Calculated properties

Calculations on negative charge carriers (e⁻) in YInWO6 (P4_2nm) with HSE06 + spin-orbit coupling yield a Seebeck coefficient at 600 K (doping 1e+18 per cm³) of -728 μV/K, a Seebeck coefficient at 600 K (doping 1e+19 per cm³) of -530 μV/K, a Seebeck coefficient at 600 K (doping 1e+20 per cm³) of -332 μV/K and a Seebeck coefficient at 600 K (doping 1e+21 per cm³) of -139 μV/K.
Calculations on negative charge carriers (e⁻) in RhSnSbO6 (P4_2nm) with HSE06 + spin-orbit coupling yield a Seebeck coefficient at 600 K (doping 1e+18 per cm³) of -460 μV/K, a Seebeck coefficient at 600 K (doping 1e+19 per cm³) of -270 μV/K, a Seebeck coefficient at 600 K (doping 1e+20 per cm³) of -131 μV/K and a Seebeck coefficient at 600 K (doping 1e+21 per cm³) of -70 μV/K.